Task: estimate the DFT-HSE06 result for hexagonal Sr2PdGa3 (P-6m2).
Answer: unit cell volume (Z = 1) 151.8 Å³

Q: What does r2SCAN+U give for Cs3Fe2W9O30 (P1)?
A: The unit cell volume is 674.1 Å³ and the number of formula units Z is 1.

Task: estimate the DFT-PBEsol result for trigonal CdZn2Se3 (P3m1).
Answer: unit cell volume 145.2 Å³ and number of formula units Z 1

Task: estimate the DFT-r2SCAN result for chalcopyrite MgSiN2.
Answer: unit cell volume 169.0 Å³ and number of atoms in the cell 16

Q: What does DFT-r2SCAN give for orthorhombic BaNiGe (Pnma)?
A: The unit cell volume (12 atoms) is 302.5 Å³ and the volume per atom is 25.21 Å³.

Task: estimate the r2SCAN+D3(BJ) result for trigonal Cd3SiS2F6 (P-3m1).
Answer: unit cell volume (12 atoms) 194.0 Å³

Task: estimate the DFT-r2SCAN result for cubic MgZr3 (Pm-3m).
Answer: unit cell volume 89.81 Å³ and number of formula units Z 1

Task: estimate the vdW-DF3-opt1 result for 3R-NbSe2.
Answer: unit cell volume (hexagonal axes) 193.5 Å³ and number of formula units Z 3

Task: estimate the DFT (LDA) result for CsNO3 (R32).
Answer: unit cell volume (hexagonal axes) 312.3 Å³ and number of formula units Z 3

Task: estimate the DFT-r2SCAN result for hexagonal LaGe4C4 (P-6m2).
Answer: unit cell volume 178.4 Å³ and number of atoms in the cell 9

Q: What does DFT-r2SCAN give for orthorhombic CuGe2SiAs4 (Fmm2)?
A: The unit cell volume (Z = 4) is 705.9 Å³.

Q: What does SevenNet-l3i5 (machine-learned potential) give for BaGe7As3P9 (P1)?
A: The unit cell volume is 461.7 Å³, the number of atoms in the cell is 20 and the volume per atom is 23.09 Å³.

Task: estimate the MACE-MPA-0 (machine-learned potential) result for cubic ZnCd3Se4 (P-43m).
Answer: unit cell volume 227.7 Å³ and number of formula units Z 1

Q: What does EAM (force field) give for rhombohedral Pt6Al (R-3)?
A: The unit cell volume (hexagonal axes) is 329.4 Å³, the number of atoms in the cell is 21 and the volume per atom is 15.69 Å³.

Q: What does r2SCAN+rVV10 give for monoclinic TiSnPtSe6 (Cm)?
A: The unit cell volume (Z = 2) is 423.2 Å³.

Task: estimate the AM05 result for cubic WMnFeAl (F-43m).
Answer: unit cell volume 194.4 Å³ and number of formula units Z 4

Task: estimate the DFT-r2SCAN result for rhombohedral InMgSb (R3m).
Answer: unit cell volume (hexagonal axes) 497.3 Å³ and number of atoms in the cell 18

Q: What does DFT-PBE give for rhombohedral ThSn3N (R-3m)?
A: The unit cell volume (hexagonal axes) is 773.7 Å³ and the number of formula units Z is 6.

Q: What does r2SCAN+U+rVV10 give for orthorhombic KFeCl3 (Pnma)?
A: The unit cell volume is 463.2 Å³ and the number of formula units Z is 4.

Task: estimate the DFT-PBEsol result for CuPt-type Ga2AsSb.
Answer: unit cell volume (hexagonal axes) 307.4 Å³ and number of formula units Z 3

Q: What does DFT-r2SCAN give for W3In (P4/nmm)?
A: The unit cell volume (Z = 2) is 140.3 Å³ and the volume per atom is 17.54 Å³.

Task: estimate the DFT-PBEsol result for Ag5Cd4 (I4/mmm).
Answer: unit cell volume (18 atoms) 323.7 Å³

Q: What does SevenNet-l3i5 (machine-learned potential) give for orthorhombic GeSi3O8 (Cmmm)?
A: The unit cell volume is 201.4 Å³, the number of formula units Z is 2 and the volume per atom is 8.391 Å³.

Q: What does DFT-r2SCAN give for CrNiPt3 (Cmcm)?
A: The unit cell volume (Z = 4) is 280.0 Å³.